{"compound": "Hg2NiWO6", "space_group": "R3", "method": "DFT-r2SCAN", "net moment [μB/formula unit]": 1.0}
{"compound": "CoOs7", "space_group": "P-6m2", "method": "DFT-r2SCAN", "net moment [μB/formula unit]": 0.00}
{"compound": "GdYAl", "space_group": "Pnma", "method": "DFT-r2SCAN", "remark": "the magnetic order is undecided", "net moment [μB/formula unit]": 7.96}
{"compound": "OsSb2O7", "space_group": "C2/c", "method": "r2SCAN+rVV10", "net moment [μB/formula unit]": 0.00}
{"compound": "Ac2Cu3", "space_group": "Cmcm", "method": "DFT-r2SCAN", "remark": "the magnetic order is undecided", "net moment [μB/formula unit]": 0.26}
{"compound": "USiS", "space_group": "P4/nmm", "method": "DFT-HSE06", "remark": "other calculations of this phase find no net moment", "net moment [μB/formula unit]": 2.00}
{"compound": "MnReIr10", "space_group": "C2/m", "method": "HSE12", "remark": "another spin order may be lower", "net moment [μB/formula unit]": 3.42}
{"compound": "BaCo2F6", "space_group": "P-31m", "method": "DFT-r2SCAN", "net moment [μB/formula unit]": 6.00}